DFT results

Crystal; Space group; Functional; Result
Al5IrTi2; C2/m; HSE; "unit cell volume (Z = 2) 244.4 Å³; volume per atom 15.28 Å³"
GeInMoO6; P42nm; r2SCAN+U; "unit cell volume 198.4 Å³; number of formula units Z 2"